Computed values

formula, symmetry, method, unit cell volume (Z = 1) [Å³]
trigonal Co2Ga2Ge, "P-3m1, #164", SevenNet-0 (machine-learned potential), 68.57